{"formula": "rhombohedral OsCa3Na3O8", "sg": "R-3m", "xc": "r²SCAN", "m(Os) [Bohr magnetons]": 0.44}